When ScLaGe$_2$O$_7$ [C2] is calculated with r²SCAN shifted to the HSE06 gap, the n$_∞$ is 1.83, the electronic dielectric constant is 3.35, the index of refraction n for 589 nm light is 1.86, the long-wavelength Δn is 0.061, the birefringence at 589 nm is 0.064 and the Abbe number (ν$_d$) is 46.

We ran r²SCAN on Sn$_2$In$_2$Pt$_3$ [C2/m] and found that its resistivity–mean free path product along the worst axis is 23.2 ×10⁻¹⁶ Ω m².